First-principles data

According to r2SCAN+rVV10 with HSE06 band edges, Pm-3m Ca3PN(110) on I-42d CuGaS2(101) has a band offset VBM(film) − VBM(substrate) of 1.61 eV and a band offset CBM(film) − CBM(substrate) of 1.05 eV. According to r2SCAN, a (001) slab of tetragonal Ag₂GeHgSe₄ (#121) has a VBM depth below vacuum of 5.22 eV. At the HSE06 level, PdNi2Al (P4/mmm) (-1.5% uniaxial strain along [001]) shows a lowest optical phonon frequency at Γ (imaginary shown as negative) of 156.9 cm⁻¹. At the HSE06 level, orthorhombic AlIn₃N₅Sc (#44) shows an isotropic aggregate VS of 3.306 km s⁻¹ and a ΘD (elastic) of 456.3 K.